- CLa$_{3}$Pd (No. 12): r²SCAN minimum lanthanum–carbon bond distance d$_{min}$ 2.56 Å, closest Pd–Pd contact distance 3.02 Å
- CeK$_{3}$Sb$_{2}$Te$_{6}$ (No. 12): r²SCAN+rVV10 convex hull distance ΔE$_{hull}$ 8 meV/atom, cohesive energy per atom 3.26 eV per atom, ρ 4.86 g/cm³, ΔE$_{f}$ with SOC -0.941 eV per atom